## Cu1 O2 Ti4 in Cmcm
r²SCAN results
V/N: 12.0 Å³ per atom